When PSeO [No. 139] is calculated with mBEEF, the density of states within about 0.2 eV of the Fermi energy is 0.139 states/eV per atom.

When SnW3Ta2 [No. 65] is calculated with LDA, the density of states within about 0.2 eV of the Fermi energy is 0.601 states/eV per atom.